Simulation summary

r2SCAN+rVV10, harmonic, at constant volume gives triclinic Sb₇(PF₆)F₃₄ (P1̄, #2) (remark: relaxed again to a volume 10% smaller than its try's) a harmonic heat capacity CV at 298 K (r2SCAN) of 941 J/(mol K).
r2SCAN, harmonic, at constant volume predicts that tetragonal Sr₁₇LaCoTi₆Ge₂O₃₆ (I4mm, #107) has a harmonic heat capacity CV at 298 K (r2SCAN) of 1285 J/(mol K).
r2SCAN, harmonic, at constant volume predicts that SiC (Pm-3n) has a harmonic heat capacity CV at 298 K (r2SCAN) of 27.8 J/(mol K). In experiments on SiC (phase not stated), the heat capacity is 6.37 cal/(mol K) (298 K).
r2SCAN, harmonic, at constant volume gives Ni3Sn-type LaAl₃ (P6₃/mmc, #194) a harmonic heat capacity CV at 298 K (r2SCAN) of 91.6 J/(mol K).
r2SCAN+rVV10, harmonic, at constant volume gives CuSn2Sb3 (Cc) a harmonic heat capacity CV at 298 K (r2SCAN) of 144.0 J/(mol K).
r2SCAN, harmonic, at constant volume gives Nb3NiSi3 (C2/m) a harmonic heat capacity CV at 298 K (r2SCAN) of 150.5 J/(mol K).
r2SCAN, harmonic, at constant volume gives LaZn2Al2 (I4/mmm) a harmonic heat capacity CV at 298 K (r2SCAN) of 116.5 J/(mol K).
r2SCAN, harmonic, at constant volume predicts that monoclinic Ba₁₅CaO₄F₂₄ (Cm, #8) has a harmonic heat capacity CV at 298 K (r2SCAN) of 1016 J/(mol K).
r2SCAN, harmonic, at constant volume gives rhombohedral Nd₄Zn₃Ga (R3̄m, #166) a harmonic heat capacity CV at 298 K (r2SCAN) of 196.0 J/(mol K).
r2SCAN, harmonic, at constant volume gives tetragonal CsTaTeO₆ (P4₁22, #91) (element: Cs) a harmonic heat capacity CV at 298 K (r2SCAN) of 170.1 J/(mol K).
r2SCAN, harmonic, at constant volume gives orthorhombic PrTiN₂ (Pmmn, #59) a harmonic heat capacity CV at 298 K (r2SCAN) of 79.6 J/(mol K).
r2SCAN, harmonic, at constant volume gives orthorhombic BaPt (Cmcm, #63) a harmonic heat capacity CV at 298 K (r2SCAN) of 49.4 J/(mol K).
r2SCAN, harmonic, at constant volume predicts that Y2Zr2O7 (Fd-3m) has a harmonic heat capacity CV at 298 K (r2SCAN) of 218 J/(mol K). In experiments on Y2Zr2O7 (Fm-3m), the heat capacity is 215.03 J/(mol K) (298 K).
r2SCAN, harmonic, at constant volume gives monoclinic SrCaN₂ (C2/m, #12) a harmonic heat capacity CV at 298 K (r2SCAN) of 84.8 J/(mol K).
r2SCAN, harmonic, at constant volume gives monoclinic Zn₃SiO₅ (P2₁, #4) a harmonic heat capacity CV at 298 K (r2SCAN) of 162.0 J/(mol K).
r2SCAN, harmonic, at constant volume predicts that trigonal MnCo₃Ge₂ (P3̄m1, #164) has a harmonic heat capacity CV at 298 K (r2SCAN) of 137.4 J/(mol K).
r2SCAN, harmonic, at constant volume predicts that TaVB3 (Cmcm) has a harmonic heat capacity CV at 298 K (r2SCAN) of 83.0 J/(mol K).
r2SCAN, harmonic, at constant volume gives monoclinic Zr₃N₄ (C2/m, #12) a harmonic heat capacity CV at 298 K (r2SCAN) of 131.6 J/(mol K).
r2SCAN, harmonic, at constant volume gives cubic MoSi (P2₁3, #198) a harmonic heat capacity CV at 298 K (r2SCAN) of 43.8 J/(mol K).
r2SCAN, harmonic, at constant volume predicts that K3Pb5ThF17 (Pm) (element: F) has a harmonic heat capacity CV at 298 K (r2SCAN) of 601 J/(mol K).
r2SCAN, harmonic, at constant volume predicts that ScPt7 (Fm-3m) has a harmonic heat capacity CV at 298 K (r2SCAN) of 192.8 J/(mol K).
r2SCAN, harmonic, at constant volume gives monoclinic YCu₂ScTe₄ (P2/m, #10) a harmonic heat capacity CV at 298 K (r2SCAN) of 193.6 J/(mol K).
r2SCAN+rVV10, harmonic, at constant volume predicts that orthorhombic KNaPtTe₂ (Cmc2₁, #36) has a harmonic heat capacity CV at 298 K (r2SCAN) of 121.0 J/(mol K).
r2SCAN, harmonic, at constant volume gives rhombohedral BaZr(BO₃)₂ (R3̄, #148) a harmonic heat capacity CV at 298 K (r2SCAN) of 164 J/(mol K).
r2SCAN, harmonic, at constant volume gives orthorhombic Y₂AuS (Cmcm, #63) a harmonic heat capacity CV at 298 K (r2SCAN) of 94.8 J/(mol K).
r2SCAN, harmonic, at constant volume gives cubic Ti₃GaC₄ (Pm3̄m, #221) a harmonic heat capacity CV at 298 K (r2SCAN) of 146.4 J/(mol K).
r2SCAN, harmonic, at constant volume predicts that brenkite (Ca₂(CO₃)F₂) has a harmonic heat capacity CV at 298 K (r2SCAN) of 144.8 J/(mol K).
r2SCAN, harmonic, at constant volume predicts that ScTc2 (Fd-3m) has a harmonic heat capacity CV at 298 K (r2SCAN) of 70.2 J/(mol K).
r2SCAN, harmonic, at constant volume predicts that Ca5NbN5 (Pbcm) has a harmonic heat capacity CV at 298 K (r2SCAN) of 222 J/(mol K).
r2SCAN+rVV10, harmonic, at constant volume gives triclinic Ca₂V₂O₇ (P1̄, #2) a harmonic heat capacity CV at 298 K (r2SCAN) of 202 J/(mol K). Experiment gives it a heat capacity of 213.9 J/(mol K) (298 K).
r2SCAN, harmonic, at constant volume gives Pb3Y2Si3O12 (P63/m) (element: Pb) a harmonic heat capacity CV at 298 K (r2SCAN) of 364 J/(mol K).
r2SCAN, harmonic, at constant volume predicts that wurtzite BeO has a harmonic heat capacity CV at 298 K (r2SCAN) of 25.0 J/(mol K). In the lab, BeO (P63mc) shows a heat capacity of 25.52 J/(mol K) (298 K).